Calculated properties

Formula  Symmetry  System  Method  Result  expt.
MgO  -  under an applied pressure of 4.5 GPa  GGA-PBEsol  mean coefficient of linear thermal expansion at T = 300 K 9.464 ppm/°C; mode-averaged Grüneisen parameter at T = 300 K 1.502; C$_p$(300 K) 37.00 J/(mol K); entropy (298.15 K) 26.40 J/(mol K)  MgO (Fm-3m) at ambient pressure: linear thermal expansion coefficient = 13.5 10⁻⁶/K (approximate), standard entropy = 6.4 cal/(mol K) (298 K, low-temperature heat capacity); MgO (NaCl structure, Fm-3m) at ambient pressure: Grüneisen parameter = 1.54 (from thermal data); MgO (periclase, Fm-3m) at ambient pressure: heat capacity = 37.8 J/(mol K) (298 K)
KAsF$_6$  R3m  -  a learned potential, harmonic, at constant volume, on a structure that the potential relaxed and DFT didn't  harmonic heat capacity at 298 K by a learned potential 155.2 J/(mol K)  -
Be$_{16}$Sc$_6$Si$_7$  P-6  -  a learned potential, harmonic, on a structure that the potential relaxed and DFT didn't  MLIP ratio of the top to the bottom of the first phonon gap (1 if gapless) 1; zero-point energy from a machine-learned potential 72.6 meV per atom; vibrational entropy at 298 K from a machine-learning potential 455 J/(mol K)  -
D022 TiAl3  I4/mmm  -  PET-MAD, by thermodynamic integration  uMLIP-predicted melting point 1826 K; latent heat of fusion (universal MLIP) 125.2 kJ/mol; ΔV$_{fus}$/V from a universal MLIP 9.6 %  melting point = 1392.9 °C (incongruent, peritectic)
D022 Al$_3$Ta  -  -  GGA-PBEsol  entropy (298.15 K) 96.12 J/(mol K)  -
rock-salt ThSb  -  -  PBEsol, quasi-harmonic to first order, at constant pressure  molar heat capacity C$_p$ at 300 K using the PBEsol functional 50.2 J/(mol K)  -
LiK$_2$RbS$_2$O$_8$  P-3m1  element: Li  a learned potential, harmonic, at constant volume, on a structure that the potential relaxed and DFT didn't  harmonic heat capacity at 298 K by a learned potential 248 J/(mol K)  -
CoNi$_2$Li$_2$O$_5$  C2/m  -  PBEsol, harmonic  PBEsol first phonon gap edge ratio (upper/lower, 1 if gapless) 1; harmonic ZPVE at the GGA-PBEsol level 64.4 meV per atom; PBEsol vibrational entropy S$_{vib}$ at 298 K 171 J/(mol K)  -